Computed values

r²SCAN predicts that La2OSeF2 (R-3m) (at 300 K) has an ω at 50% κph accumulation of 64 cm-1 and an ω at 90% κph accumulation of 133 cm-1.
M08-SO predicts that ZrTiS4 (P2/m) (+3% biaxial strain in the (100) plane) has a calculated VBM–CBM gap of 3.69 eV.
HSE06 gives rhombohedral Ga3AlBP5 (R3m, No. 160) (-2.25% uniaxial strain along [11-20]) an avg. transverse strain εT of 0.499 %.
r²SCAN predicts that VNi4Ru (Cmcm) has a ħω_p of 3.62 eV, a √⟨v_F²⟩ of 3.14 ×10⁵ m/s, a product of resistivity and mean free path of 12.3 ×10⁻¹⁶ Ω m², a minimum plasma frequency of 3.37 eV, a maximum plasma energy ħω_p of 3.84 eV and a ρλ product along the best axis of 10.9 ×10⁻¹⁶ Ω m².